| crystal | space group | system | functional | result | observed |
|---|---|---|---|---|---|
| monoclinic SFWO | - | - | r²SCAN+U | density 6.70 g cm⁻³ | - |
| trigonal Sr₂(SO₄)₂·H₂O | P3₁21, No. 152 | - | r²SCAN+rVV10 | density 3.31 g cm⁻³; E_hull (compound itself excluded from the hull) 24 meV atom⁻¹; cohesive energy of the solid 4.87 eV atom⁻¹ | - |
| rhombohedral BiKO₈Se₂ | R-3, No. 148 | - | DFT (r2SCAN) | density 4.74 g cm⁻³; E_hull (compound itself excluded from the hull) 27 meV atom⁻¹; cohesive energy of the solid 3.67 eV atom⁻¹ | - |
| tetragonal CrVO₄ (chromium(III) vanadate) | P-42₁m, No. 113 | - | PBE+U | density 4.58 g cm⁻³ | - |
| cubic BiPmRh₄ | F-43m, No. 216 | - | DFT (r2SCAN) | density 11.83 g cm⁻³; E_hull (compound itself excluded from the hull) 69 meV atom⁻¹; DOS at E_F 0.48 per eV per atom | - |
| monoclinic Ge₂MgO₆Pb | C2/c, No. 15 | - | DFT (r2SCAN) | density 6.14 g cm⁻³; E_hull (compound itself excluded from the hull) 6 meV atom⁻¹; cohesive energy of the solid 4.93 eV atom⁻¹ | - |
| MnWO4 | P2/c | - | DFT (r2SCAN) | density 7.33 g cm⁻³; E_hull (compound itself excluded from the hull) -90 meV atom⁻¹; cohesive energy of the solid 6.06 eV atom⁻¹ | density 7.12 g/cm³ (huebnerite, specific gravity) |
| NaAl(CO3)2 | C2/c | - | r²SCAN+rVV10 | density 2.90 g cm⁻³; E_hull (compound itself excluded from the hull) 21 meV atom⁻¹; cohesive energy of the solid 5.85 eV atom⁻¹ | - |
| rhombohedral CsLuO₂ | R32, No. 155 | - | DFT (r2SCAN) | density 6.18 g cm⁻³; E_hull (compound itself excluded from the hull) 26 meV atom⁻¹; cohesive energy of the solid 5.51 eV atom⁻¹ | CsLuO2 (phase not stated): density 7.8 g/cm³ |
| tetragonal F₄RbW | P4/mbm, No. 127 | - | DFT (r2SCAN) | density 5.53 g cm⁻³; cohesive energy of the solid 4.54 eV atom⁻¹ | - |
| monoclinic Cu₂SiTe₃ | Cc, No. 9 | - | r²SCAN+rVV10 | density 5.82 g cm⁻³; E_hull (compound itself excluded from the hull) 18 meV atom⁻¹; cohesive energy of the solid 3.52 eV atom⁻¹ | Cu2SiTe3 (phase not stated): density 5.69 g/cm³ (300 K) |
| orthorhombic CsSrBr₃ (cesium strontium bromide) | Cmcm, No. 63 | - | optB86b-vdW | density 4.02 g cm⁻³; E_hull (compound itself excluded from the hull) -10 meV atom⁻¹ | - |
| hexagonal RbSbZn | P6₃/mmc, No. 194 | - | DFT-PBE | density 4.34 g cm⁻³; E_hull (compound itself excluded from the hull) -100 meV atom⁻¹; cohesive energy of the solid 1.92 eV atom⁻¹ | - |
| trigonal Zn₂P₂Se₆ (zinc phosphorus triselenide) | P-31m, No. 162 | - | rev-vdW-DF2 | density 4.82 g cm⁻³; E_hull (compound itself excluded from the hull) 14 meV atom⁻¹ | - |
| hexagonal Co₄NiTh | P-6m2, No. 187 | - | DFT (r2SCAN) | density 10.40 g cm⁻³; E_hull (compound itself excluded from the hull) 56 meV atom⁻¹; cohesive energy of the solid 5.01 eV atom⁻¹; DOS at E_F 1.04 per eV per atom | - |
| Zr2OsB6 | Pbam | no spin | DFT (r2SCAN) | density 8.24 g cm⁻³; cohesive energy of the solid 7.04 eV atom⁻¹; DOS at E_F 0.193 per eV per atom | - |